Calculated properties

At the r²SCAN level, intermetallic FePd4Pt5 in Cmmm shows a total magnetic moment of 5.98 μB per formula unit.
At the PBEsol level, intermetallic Mn2Fe2InGa3 in Fmmm (remark: not the ground state) shows a total magnetic moment of 8.65 μB per formula unit.
According to r²SCAN+rVV10, yttrium aluminum sulfide (YAlS3) in Ama2 has a total magnetic moment of 0.00 μB per formula unit.
According to HSE06, KCrF2Cl2 in P4/mmm (remark: not the ground state) has a total magnetic moment of 3.0 μB per formula unit.
At the r²SCAN level, iron tantalum selenide (Fe3Ta2Se8) in Pbam shows a total magnetic moment of 6.20 μB per formula unit.
According to r²SCAN, strontium nickel vanadium oxide (Sr4Ni2V2O11) in R32 has a total magnetic moment of 0.00 μB per formula unit.
At the r²SCAN+rVV10 level, Rb2SiBr6 in Fm-3m shows a total magnetic moment of 0.00 μB per formula unit.
According to r²SCAN+rVV10, sodium scandium manganese chloride (NaScMnCl6) in P312 (remark: another spin order may be lower) has a total magnetic moment of 5.00 μB per formula unit.